First-principles data

## Ca2NiRhGe4 in Amm2
r2SCAN meta-GGA results
unscreened Drude plasma energy: 4.73 eV
minimum unscreened plasma energy over polarizations: 3.94 eV
lowest plasmon excitation energy: 15.94 eV
opaque-surface solar absorptance α_sol: 45 %
daylight transmission at 10 nm thickness: 37 %
width of the hyperbolic frequency range: 0.00 eV

## YHf2ZrN4 in Imma, #74
r2SCAN meta-GGA results
unscreened Drude plasma energy: 6.31 eV
minimum unscreened plasma energy over polarizations: 5.95 eV
lowest plasmon excitation energy: 2.85 eV
photon-energy span of the clear window above the plasmon: 0.15 eV
plasmonic figure of merit −ε′/ε″ at 633 nm: 5.8
opaque-surface solar absorptance α_sol: 18 %

## YSc5Pd6 in Cmmm
r2SCAN meta-GGA results
imaginary part of the dielectric constant due to interband transitions at 3 eV: 4.3
imaginary part of the dielectric constant due to interband transitions at 5 eV: 13

## FeVSe4 in Cm, #8
r2SCAN+rVV10 results
net magnetic moment of the monolayer: 0.80 μB per formula unit
layer thickness between outermost atomic planes: 3.35 angstrom
basal spacing of the crystal: 6.03 angstrom
minimum interlayer atom–atom distance: 3.53 angstrom

## VFePd4 in P4/mmm, #123
r2SCAN meta-GGA results
mean Bader basin volume V_Bader of V: 10.3 Å^3
mean Bader basin volume V_Bader of Fe: 10.7 Å^3
mean Bader basin volume V_Bader of Pd: 16.3 Å^3

## C2H6Zn in P21/c, #14, under 1 GPa pressure
PET-OMat-S+D3(BJ) (machine-learned potential) results
volume per atom: 9 Å^3/atom

## Y4In3GaSe2 in Pm, #6
PET-OMAD-S (machine-learned potential) results
polycrystalline transverse sound velocity: 2.534 km/s
Debye temperature from elastic constants: 290.1 K

## AuIn2Te in Pmn21, #31
r2SCAN+rVV10 results
ratio of absorption cross-section to particle volume for a small sphere suspended in water at wavelengths of 400 to 700 nm: 14 μm²/μm³
ratio of absorption cross-section to particle volume for a small sphere suspended in water at wavelengths of 700 to 1350 nm: 4.5 μm²/μm³

## BaBiBS4 in C2/m, #12, S-on-B antisite
r2SCAN with HSE06 band edges results
zero-phonon line for electron capture in charge state 0: 1.83 eV
lattice relaxation energy for electron capture by the 0 charge state: 1.08 eV
avg. phonon energy (e⁻ capture at q = 0): 23 meV
lower limit of the Huang-Rhys parameter for electron capture at q = 0: 47.1
classical nonradiative multiphonon (NMP) barrier for electron capture in charge state 0: 0.13 eV
vertical emission energy for radiative electron capture by the 0 state: 0.75 eV

## MgV2O4 in Pbcm
r2SCAN+U shifted to the HSE06 gap results
refractive index n along [100] at λ = 589 nm: 2.32
refractive index along the b axis at 589 nm: 2.29
c-axis refractive index at 589 nm: 2.34

## Mg4CdTe5 in P3m1, #156
r2SCAN+rVV10 and r2SCAN results
position of the strongest infrared absorption band: 242 1/cm
intensity of the strongest infrared line: 869 km/mol
sum of IR intensities: 2359 km/mol
ωLO,max: 289 1/cm

## HgZnS2 in Pmn21, #31, p-type conduction
r2SCAN+SOC results
remark: The undoped crystal's own electrons and holes change the coefficient by 10 μV/K or more up to 10¹⁸ per cm³ at 900 K, and the second set's often at heavier doping and lower temperature too. Those values hang on the gap, and on giving electrons and holes the same relaxation time. r2SCAN usually makes a gap too narrow. HSE06 gives these bands a gap of 1.48 eV
maximum power factor per unit relaxation time (PF/τ) at 300 K: 8.4 ×10¹⁰ W/(m K² s)
maximum power factor per unit relaxation time (PF/τ) at 600 K: 22 ×10¹⁰ W/(m K² s)
maximum power factor per unit relaxation time (PF/τ) at 900 K: 42 ×10¹⁰ W/(m K² s)

## YIrBi in P-62m, #189
r2SCAN meta-GGA results
unscreened Drude plasma energy: 2.28 eV
minimum unscreened plasma energy over polarizations: 1.67 eV
lowest plasmon excitation energy: 14.44 eV
opaque-surface solar absorptance α_sol: 51 %
daylight transmission at 10 nm thickness: 31 %
width of the hyperbolic frequency range: 0.00 eV

## zinc-blende AlAs in F-43m, C on As's site next to O on As's site
r2SCAN meta-GGA results
E_bind ((C_As–O_As)× formed from C_As′ + O_As•, energy cost of separating the pair): 0.72 eV
E_bind ((C_As–O_As)′′ formed from C_As′ + O_As′, energy cost of separating the pair): -0.07 eV

## BiTiS2 in P2/c
r2SCAN meta-GGA results
per-atom electron population of the occupied S(3p) states: 4.6
centre of gravity of the occupied S 3p states with respect to the Fermi energy: -4.03 eV

## Sr2NpO5 in C2/c, #15
r2SCAN+U results
volume per atom: 16 Å^3/atom

## Ni8CuSn2Sb in Cm, #8, neutral Sb-on-Cu antisite, simulation box of 48 atoms
r2SCAN meta-GGA results
N(E) within ~0.4 eV of EF: 0.697 states/eV per atom

## Er0.5Sc0.5O0.91N0.39/GaAs
r2SCAN meta-GGA results
remark: a learned potential made the glass; this method failed its lab check
mass density of the insulator: 6.515 g/cm^3
high-frequency dielectric constant of the insulator: 4.816

## crystalline W3YC4–Al2O3 interface, with 4.5 O/nm² at the interface
r2SCAN with HSE06 band edges results
remark: a learned potential made the glass; doubtful
p-SBH: 4.096 eV

## ScIn2Cl5 in C2/c, #15
r2SCAN+rVV10 results
volume per atom: 27 Å^3/atom

## Ca2WN3 in P-1, #2
r2SCAN meta-GGA results
elastic constant C24: -2.4 GPa
elastic constant C25: -7.0 GPa
elastic constant C26: 4.9 GPa
elastic constant C34: 18.9 GPa
elastic constant C35: 19.7 GPa
elastic constant C36: 3.1 GPa

## Fr2In3 in I4/mmm
r2SCAN meta-GGA results
In 5s partial density of states at the Fermi level per eV per In atom: 0.021
In 5p partial density of states at the Fermi level per eV per In atom: 0.071

## HfTi2Nb in P4/mmm, #123
r2SCAN meta-GGA results
shear elastic modulus: 38.8 GPa
Young's modulus (Y): 105 GPa
Poisson's ratio (μ): 0.35
mass per unit volume: 8.02 g/cm^3
hydrostatic bulk modulus: 115 GPa
universal anisotropy index (5G_V/GR + KV/KR − 6): 0.10

## Pd6Ge2S in P-62m, #189
r2SCAN meta-GGA results
Vzz at the Ge nucleus: 10.9 ×10²¹ V/m²
asymmetry parameter of the electric field gradient at Ge: 0.00
Ge quadrupolar coupling constant CQ (absolute value): 51.6 MHz
Ge NQR frequency ν_NQR (highest line): 8.60 MHz
Vzz at the S nucleus: -5.87 ×10²¹ V/m²
asymmetry parameter of the electric field gradient at S: 0.00

## MnSb2F12 in P-1
r2SCAN+U+rVV10 results
average Bader charge of Mn: 1.71 e
average Bader charge of Sb: 3.39 e
average Bader charge of F: -0.71 e

## VCo2Ge in Fm-3m, #225
HSE06 hybrid DFT results
N(E) within ~0.2 eV of EF: 0.310 states/eV per atom
spin polarisation near the Fermi level: 100 %
elastic stiffness constant C13: 181.1 GPa
elastic stiffness constant C33: 277.2 GPa
elastic stiffness constant C44: 37.43 GPa
maximum spin magnetic moment on a single atom: 1.355 μ_B

## InGaN2, (100) slab, ~8 Å slab cut parallel to {11-20} of the hexagonal parent structure, with Sc occupying the outermost In sites
HSE06 hybrid DFT results
ionisation energy: 5.1 eV

## NaCa2ScTe4 in P2/m
r2SCAN+SOC results
hole-band spin splitting: 0.00 meV
VB spin-splitting coefficient α: 0.00 eV Å
spin-splitting energy ΔE (CB): 0.00 meV
spin-splitting parameter α of the conduction band: 0.00 eV Å

## LaAgSbF in P4/nmm, #129, -2% [001] uniaxial strain
r2SCAN meta-GGA results
mean strain normal to the load axis: 0.691 %

## V6AuAl5 in Immm
r2SCAN meta-GGA results
shear elastic modulus: 89.5 GPa
Young's modulus (Y): 217 GPa
Poisson's ratio (μ): 0.21
mass per unit volume: 5.98 g/cm^3
hydrostatic bulk modulus: 125 GPa
universal anisotropy index (5G_V/GR + KV/KR − 6): 0.83

## RbKTl2O2 in Cm, at 300 K
r2SCAN meta-GGA results
κL: 1.6 W/m-K
κL (isotopically pure): 1.6 W/m-K
lattice thermal conductivity at a grain size of 100 nm: 1.3 W/m-K
lattice component of thermal diffusivity: 1.0 mm²/s
CV: 1.58 MJ/(m³ K)
heat-capacity-weighted anharmonic phonon linewidth as a percentage of frequency: 5.7

## Ti8Co3Ag in P4/mmm, #123
r2SCAN meta-GGA results
bulk elastic modulus: 133 GPa